Computed values

Zn2Ga2S2Se3 (P-3m1) by HSE06+D3(BJ) → calculated minimum direct energy gap 1.507 eV, reciprocal of the direction-averaged inverse hole effective mass 0.505 m_0
MgCdZnTe3 (P6_3mc) by HSE → calculated minimum direct energy gap 1.910 eV
GaAl2P3 (I-4m2), external pressure of 1 GPa by PBE0 → calculated minimum direct energy gap 3.272 eV
BiAs2PSe2Te4 (Pm) by HSE → calculated minimum direct energy gap 0.517 eV
SC16 gallium arsenide by r2SCANh → calculated minimum direct energy gap 0.159 eV [observed: GaAs (sphalerite, F-43m): band gap = 1.43 eV (at Γ)]
sulfur (P2_1/c), external pressure of 2 GPa by B1WC → calculated minimum direct energy gap 3.218 eV